DFT results

crystal, symmetry, theory, remark, result
orthorhombic Hf4Zr3Mn, Pmm2, LDA, another spin order may be lower, M_tot per f.u. 3.38 Bohr magnetons
CsZn2PS, I4mm, r²SCAN+rVV10, -, net magnetic moment 0.00 μB per formula unit
cubic Sr16MnGe15O48, Fm-3m, r²SCANh, the magnetic order is undecided, magnetic moment 3.00 μB per formula unit
Ti3WO8, P2, HSE06, another spin order may be lower, magnetic moment per formula unit 2.00 μB
CdZnSeS, P3m1, r²SCAN+rVV10, -, net moment 0.00 μB/formula unit
trigonal Zr2NH, P3m1, r²SCAN, -, total magnetic moment 0.00 μB/formula unit
orthorhombic Al2O3, Cmc21, r²SCAN, -, total magnetic moment 0.00 μB per formula unit
tetragonal Hf3Si2, P4/mbm, GGA-PBEsol, -, total magnetic moment 0.00 μB per formula unit